DFT results

formula	space group	case	theory	result
cubic IrPS	P2₁3	N substituting for S (NS), in the growth that favours it most	r2SCAN with HSE06 band edges	formation energy with the Fermi level at midgap 2.20 eV
orthorhombic YSc₂NpO₈	Cmmm	-	HSE06 hybrid DFT	calculated E_g^dir 2.67 eV; calculated E_g^SOC 2.46 eV; calculated lowest direct energy gap with spin–orbit effects 2.48 eV
monoclinic Ti₂GaAl₆	C2/m	-	r2SCAN meta-GGA	g(E_F) 0.34 per eV per atom
ErSb(100) on TaC(100)	-	-	r2SCAN+rVV10	interfacial work of separation 1.27 J/m2; shortest film–substrate distance 2.59 angstrom; Φ(ErSb) − Φ(TaC) 0.52 eV